Simulation summary

Crystal & Symmetry & Functional & Reflectance (450 nm) [%] & Reflectance (550 nm) [%] & Reflectance (633 nm) [%] & Reflectance (650 nm) [%] \\
\hline
La6Ag5Zn & Immm & r2SCAN & 47 & 54 & 53 & 54 \\
IrIn & C2/m & r2SCAN & 48 & 53 & 55 & 56 \\
CaZr4S8 & C2/m & r2SCAN & 35 & 25 & 18 & 17 \\
Y2PtB10 & Pbam & r2SCAN & 37 & 39 & 37 & 36 \\